Calculated properties

At the r²SCAN level, LiNa$_{2}$AgI$_{4}$ (space group I-42m, tetragonal) shows a cell volume V of 623.1 Å³ and a number of formula units Z of 2. According to BLYP, Ba$_{2}$IrPtS$_{6}$ (space group Fm-3m, cubic) has a cell volume V (Z = 4) of 976.5 Å³. According to r²SCAN, SrAu$_{5}$Zn (space group I-4m2, tetragonal) has a cell volume V of 274.9 Å³ and a number of atoms in the cell of 14. According to PET-OMAD-S (machine-learned potential), CuHg2InSe4 (space group Cm) has a cell volume V (Z = 2) of 420.4 Å³. According to HISS, CsKPdO$_{2}$ (space group C2/m, monoclinic) has a cell volume V (20 atoms) of 375.2 Å³. According to r²SCAN, Ni$_{5}$Zn$_{2}$Sn (space group I4/mmm, tetragonal) has a cell volume V (Z = 2) of 193.0 Å³. At the r²SCAN level, Cr$_{2}$FeC (space group Pnma, orthorhombic) shows a cell volume V (Z = 4) of 161.4 Å³. At the rev-vdW-DF2 level, CdSnO$_{2}$ (space group P4mm, tetragonal) shows a cell volume V (4 atoms) of 69.67 Å³. According to optB86b-vdW, TiCuAl$_{2}$ (space group R3m, rhombohedral) has a cell volume V (hexagonal axes, Z = 3) of 179.4 Å³. At the optB88-vdW level, Y$_{3}$PtGa$_{3}$Si$_{2}$ (space group P-62m, hexagonal) shows a cell volume V of 175.6 Å³, a number of atoms in the cell of 9 and a volume per atom of 19.52 Å³. At the HSE level, anatase-type SnO2 (space group I41/amd) shows a cell volume V of 162.3 Å³ and a number of formula units Z of 4. At the PBE+D3(BJ) level, mercury sulfide (space group P3$_{2}$21, trigonal) shows a cell volume V (Z = 3) of 140.6 Å³.